DFT results

According to HISS, Ni3In2Bi (P-6m2) has a unit-cell volume (6 atoms) of 104.3 Å³ and a volume per atom of 17.39 Å³.